First-principles data

alpha-cobalt(0001) surface (Co) (space group P63/mmc), 9.9 Å film
functional: PBEsol+DMFT
Sommerfeld constant: 12.04 mJ/(mol K²)